First-principles data

[r2SCAN+U] LiGd2MoO6 (space group C2/m): mean electron mass = 6.70 electron masses
[SCAN] Hf₂PtS₆ (space group #148): mean electron mass = 1.10 electron masses
[r2SCAN meta-GGA] Cs₂PbSb₂ (space group #72): mean electron mass = 1.22 electron masses
[r2SCAN+rVV10] CsRb₂ZrCl₈ (space group #10): mean electron mass = 0.41 electron masses
[r2SCAN+rVV10] Ac2SeS2 (space group P-3m1): mean electron mass = 0.55 electron masses
[r2SCAN meta-GGA] CsTlV2O6 (space group C2/c): mean electron mass = 5.50 electron masses
[r2SCAN+rVV10] YLuS₃ (space group #63): mean electron mass = 0.56 electron masses
[r2SCAN meta-GGA] Cs₃RbSe₂ (space group #115): mean electron mass = 0.34 electron masses
[r2SCAN meta-GGA] Cu3TaS3Te (space group R3m): mean electron mass = 1.16 electron masses
[r2SCAN meta-GGA] Li4TlSbO6 (space group C2): mean electron mass = 0.48 electron masses
[HLE17] ZnAg2SiS4 (space group Fmm2): mean electron mass = 0.28 electron masses
[r2SCAN meta-GGA] Mg₄ZnSSe₄ (space group #1), uniaxially strained by -1% along [001]: mean electron mass = 0.21 electron masses
[r2SCAN+rVV10] C₇H₅CuN₃O₂ (space group #62): mean electron mass = 11.00 electron masses
[mTASK] SrBa2Te3 (space group P-3m1): mean electron mass = 0.39 electron masses
[r2SCAN meta-GGA] SrZnF₄ (space group #63): mean electron mass = 0.53 electron masses
[DFT (PBEsol)] KMg₄P₃ (space group #123): mean electron mass = 0.40 electron masses
[r2SCAN meta-GGA] Pb2GeSSe2 (space group I4mm): mean electron mass = 0.25 electron masses
[r2SCAN meta-GGA] Na₂PdH₂F₈ (space group #12): mean electron mass = 8.70 electron masses
[r2SCAN meta-GGA] LiCuF₄ (space group #14): mean electron mass = 5.30 electron masses
[DFT (PBEsol)] BaMg₃Ge₈O₂₀ (space group #6): mean electron mass = 0.29 electron masses
[HSE06 with spin-orbit coupling where it matters, over all directions] Sc₃MoN₄ (space group #13) (remark: without spin-orbit coupling): mean electron mass = 0.81 electron masses
[DFT-LDA] Mg₂AlTaO₆ (space group #225): mean electron mass = 0.31 electron masses
[r2SCAN meta-GGA] Li₄Sr₃Sn₂N₆ (space group #12): mean electron mass = 0.28 electron masses
[r2SCAN+rVV10] C₄H₂KN₅O₆ (space group #14): mean electron mass = 7.20 electron masses
[r2SCAN+rVV10] Pb₂Te₃ (space group #15): mean electron mass = 0.33 electron masses
[r2SCAN meta-GGA] Mg3ZnSi2O8 (space group R-3m): mean electron mass = 0.37 electron masses
[r2SCAN+rVV10] CsAg₂NbCl₈ (space group #2): mean electron mass = 1.80 electron masses
[DFT-LDA] HfSiGe₂O₈ (space group #65): mean electron mass = 0.36 electron masses
[r2SCAN meta-GGA] K8(H6TeO6)(P8O24)·2H2O (space group P-1): mean electron mass = 3.10 electron masses
[r2SCAN meta-GGA] Na2ReO3 (space group P63/mcm): mean electron mass = 0.86 electron masses
[r2SCAN meta-GGA] germanium monoxide (space group #19): mean electron mass = 0.54 electron masses
[r2SCAN meta-GGA] FrTcO4 (space group I41/amd): mean electron mass = 3.30 electron masses